Calculated properties

Cr2MnF8 (I-42m, tetragonal); r²SCAN+U; principal component of the electric field gradient at the manganese site 2.88 ×10²¹ V/m²; asymmetry parameter of the electric field gradient at Mn 0.00; absolute value of the nuclear quadrupole coupling constant of manganese 23.0 MHz; highest Mn NQR frequency 6.90 MHz; principal component of the electric field gradient at the chromium site 1.45 ×10²¹ V/m²; asymmetry parameter of the electric field gradient at Cr 0.53
Sc4Ti2Ge3C3 (C2/c); DFT-r2SCAN; principal component of the electric field gradient at the titanium site 1.70 ×10²¹ V/m²; asymmetry parameter of the electric field gradient at Ti 0.14; absolute value of the nuclear quadrupole coupling constant of titanium 10.2 MHz; highest Ti NQR frequency 2.17 MHz
Ba3B2O6 (C2/m, monoclinic); DFT-r2SCAN; principal component of the electric field gradient at the boron site 2.64 ×10²¹ V/m²; asymmetry parameter of the electric field gradient at B 0.11; absolute value of the nuclear quadrupole coupling constant of boron 2.59 MHz; highest B NQR frequency 1.30 MHz
KFrH2 (R-3m, rhombohedral); r²SCAN+rVV10; principal component of the electric field gradient at the hydrogen site 0.00 ×10²¹ V/m²